Compound	Symmetry	System	Theory	Result
KY<sub>2</sub>CuS<sub>4</sub>	Cmcm	-	r2SCAN	S<sub>vib</sub> at 50 K 23.2 J/(mol K); S<sub>vib</sub> at 100 K 80.8 J/(mol K); S<sub>vib</sub> at 200 K 182.4 J/(mol K); S<sub>vib</sub> at 298 K 253.6 J/(mol K); S<sub>vib</sub> at 600 K 388.0 J/(mol K); S<sub>vib</sub> at 1000 K 488.0 J/(mol K)
Ti3Ag3Pt2	R-3m	-	PBEsol+DMFT	coefficient of the T-linear term in the electronic heat capacity 32.752 mJ/(mol K²)
CaMg<sub>9</sub>Ga<sub>3</sub>	C2/m	-	r2SCAN	E<sub>hull</sub> 44 meV/atom; E<sub>coh</sub> 2.13 eV/atom; electronic density of states at the Fermi level N(E<sub>F</sub>) 0.42 per eV per atom; band-structure Sommerfeld coefficient γ<sub>band</sub> 13.0 mJ/(mol K²); mass per unit volume 2.76 g cm⁻³
La<sub>2</sub>Co<sub>2</sub>AlSi	P4mm	-	PBEsol+DMFT	coefficient of the T-linear term in the electronic heat capacity 11.718 mJ/(mol K²)
Sr<sub>3</sub>LaP<sub>3</sub>	P2<sub>1</sub>3	-	r2SCAN+rVV10	C<sub>V</sub>,m at 50 K 58.8 J/(mol K); C<sub>V</sub>,m at 100 K 117.6 J/(mol K); C<sub>V</sub>,m at 200 K 155.4 J/(mol K); C<sub>V</sub>,m at 298 K 165.9 J/(mol K); C<sub>V</sub>,m at 600 K 172.2 J/(mol K); C<sub>V</sub>,m at 1000 K 173.6 J/(mol K)
Fe3Sn2	R-3m	+1.5% biaxial strain in the (0001) plane	PBEsol+DMFT	coefficient of the T-linear term in the electronic heat capacity 124.25 mJ/(mol K²)
ZrNiAs	Cmcm	(001) in-plane biaxial strain of -1.6%	PBEsol+DMFT	coefficient of the T-linear term in the electronic heat capacity 5.316 mJ/(mol K²)
Sc<sub>8</sub>CSe<sub>4</sub>S<sub>3</sub>	R-3m	-	r2SCAN	E<sub>hull</sub> 15 meV/atom; E<sub>coh</sub> 5.53 eV/atom; electronic density of states at the Fermi level N(E<sub>F</sub>) 0.38 per eV per atom; band-structure Sommerfeld coefficient γ<sub>band</sub> 14.2 mJ/(mol K²); mass per unit volume 4.42 g cm⁻³
NiIr	C2/m	-	r2SCAN	E<sub>hull</sub> 52 meV/atom; E<sub>coh</sub> 5.86 eV/atom; electronic density of states at the Fermi level N(E<sub>F</sub>) 1.01 per eV per atom; band-structure Sommerfeld coefficient γ<sub>band</sub> 4.76 mJ/(mol K²); mass per unit volume 16.64 g cm⁻³; ΔE<sub>f</sub> with SOC 0.019 eV/atom
CsNa<sub>2</sub>Be<sub>6</sub>(BO<sub>3</sub>)<sub>5</sub>	C2	-	r2SCAN	C<sub>V</sub>,m at 50 K 67 J/(mol K); C<sub>V</sub>,m at 100 K 154 J/(mol K); C<sub>V</sub>,m at 200 K 296 J/(mol K); C<sub>V</sub>,m at 298 K 406 J/(mol K); C<sub>V</sub>,m at 600 K 589 J/(mol K); C<sub>V</sub>,m at 1000 K 667 J/(mol K)
Ni<sub>4</sub>PdPt	F-43m	-	r2SCAN	E<sub>hull</sub> 101 meV/atom; E<sub>coh</sub> 4.70 eV/atom; electronic density of states at the Fermi level N(E<sub>F</sub>) 1.51 per eV per atom; band-structure Sommerfeld coefficient γ<sub>band</sub> 21.36 mJ/(mol K²); mass per unit volume 12.28 g cm⁻³; ΔE<sub>f</sub> with SOC 0.036 eV/atom
elpasolite-type K<sub>2</sub>LiFeF<sub>6</sub>	-	-	r2SCAN, quasi-harmonic to first order, at constant pressure, with the electrons' part, if any	C<sub>p</sub>(300 K) from r2SCAN 230 J/(mol K)